Experiment gives RbFeCl3(H2O)2 (phase not stated) an ordered moment of 3.9 μB (for Fe, neutron diffraction). With HSE06, we obtain for RbFeCl3·2H2O (space group No. 54) a magnitude of the largest Fe magnetic moment within atomic spheres of 3.48 μ_B. Calculations on Ca1 K3 O8 P2 (space group No. 12) with HSE06 yield a magnitude of the largest O magnetic moment within atomic spheres of 0.33 μ_B. Calculations on CuMnV4O12 (space group C2) with HSE06 yield a magnitude of the largest Mn magnetic moment within atomic spheres of 4.04 μ_B, a magnitude of the largest Cu magnetic moment within atomic spheres of 0.79 μ_B and a magnitude of the largest V magnetic moment within atomic spheres of 0.11 μ_B. With HSE06, we obtain for Li2Ni3GaO8 (space group C2/m) a magnitude of the largest Ni magnetic moment within atomic spheres of 0.87 μ_B. Calculations on Mg3MnI8 (space group R-3m) with HSE06 yield a magnitude of the largest Mn magnetic moment within atomic spheres of 4.62 μ_B. Calculations on Ba2 Li2 O6 Pt1 (space group No. 166) with HSE06 yield a magnitude of the largest Pt magnetic moment within atomic spheres of 0.67 μ_B and a magnitude of the largest O magnetic moment within atomic spheres of 0.16 μ_B. With HSE06, we obtain for O8 Rh3 Sc2 (space group No. 12) a magnitude of the largest Rh magnetic moment within atomic spheres of 0.27 μ_B and a magnitude of the largest O magnetic moment within atomic spheres of 0.12 μ_B. Calculations on Co1 Ir1 O6 Pd1 (space group No. 163) with HSE06 yield a magnitude of the largest Co magnetic moment within atomic spheres of 2.56 μ_B, a magnitude of the largest Ir magnetic moment within atomic spheres of 1.11 μ_B and a magnitude of the largest O magnetic moment within atomic spheres of 0.18 μ_B. With HSE06, we obtain for SrCa3IrO6 (space group C2) a magnitude of the largest Ir magnetic moment within atomic spheres of 0.51 μ_B. With HSE06, we obtain for Co3 Mg1 O6 (space group No. 5) a magnitude of the largest Co magnetic moment within atomic spheres of 1.04 μ_B. Calculations on Cr1 Gd1 I6 (space group No. 5) with HSE06 yield a magnitude of the largest Gd magnetic moment within atomic spheres of 7.03 μ_B and a magnitude of the largest Cr magnetic moment within atomic spheres of 3.21 μ_B. Calculations on TlCu(CO3)(OH) (space group No. 176) with HSE06 yield a magnitude of the largest Cu magnetic moment within atomic spheres of 0.77 μ_B. Calculations on Cs2 F5 Mn1 (space group No. 123) with HSE06 yield a magnitude of the largest Mn magnetic moment within atomic spheres of 3.29 μ_B. Calculations on LiMnGe2O6 (space group C2/c) with HSE06 yield a magnitude of the largest Mn magnetic moment within atomic spheres of 3.28 μ_B. Calculations on C4H7CuNO5 (space group P21/c) with HSE06 yield a magnitude of the largest Cu magnetic moment within atomic spheres of 0.75 μ_B. Calculations on Rb2YOs3O12 (space group R-3m) with HSE06 yield a magnitude of the largest Os magnetic moment within atomic spheres of 0.28 μ_B and a magnitude of the largest O magnetic moment within atomic spheres of 0.12 μ_B. With HSE06, we obtain for Ba4ScIr3O12 (space group R-3m) a magnitude of the largest Ir magnetic moment within atomic spheres of 0.63 μ_B and a magnitude of the largest O magnetic moment within atomic spheres of 0.13 μ_B. Calculations on Ca2 H8 Pa1 (space group No. 71) with HSE06 yield a magnitude of the largest Pa magnetic moment within atomic spheres of 0.75 μ_B. With HSE06, we obtain for CuCoAlO4 (space group P4122) a magnitude of the largest Cu magnetic moment within atomic spheres of 0.78 μ_B. With HSE06, we obtain for Cu1 O15 V6 (space group No. 2) a magnitude of the largest V magnetic moment within atomic spheres of 0.67 μ_B. Calculations on Br6 Cr1 Ir1 (space group No. 5) with HSE06 yield a magnitude of the largest Cr magnetic moment within atomic spheres of 2.92 μ_B. With HSE06, we obtain for K2 O8 P2 U1 (space group No. 147) a magnitude of the largest U magnetic moment within atomic spheres of 1.71 μ_B. With HSE06, we obtain for La1 O6 Os1 Sr1 (space group No. 163) a magnitude of the largest Os magnetic moment within atomic spheres of 0.43 μ_B. With HSE06, we obtain for Cl9 K3 Mn2 Sn1 (space group No. 164) a magnitude of the largest Mn magnetic moment within atomic spheres of 4.43 μ_B.